[HSE] ordered Zn0.5Cd0.25Hg0.25S0.75Se0.25 (Amm2), biaxial ε∥ = +0.75%, (100) plane: lowest optical-branch frequency at the BZ center (negative for an imaginary mode) = 32.60 cm⁻¹
[r²SCAN] TaPtGa (Cmcm): total magnetic moment per atom = 0.00 μ_B/atom
[r²SCAN] Ca3MgAl3Ge2 (P-62m): plasma energy ħω_p = 3.09 eV, Fermi-surface rms average of vF = 5.34 ×10⁵ m/s, product of resistivity and mean free path = 29.5 ×10⁻¹⁶ Ω m², ħω_p,min = 3.07 eV, Drude plasma energy (maximum over directions) = 3.14 eV, best-axis ρλ = 26.0 ×10⁻¹⁶ Ω m²
[r²SCAN] zinc blende Si0.5Ge0.5 (F-43m), [001] axis strained uniaxially by +3.6%: mean atomic volume = 21.7 Å³/atom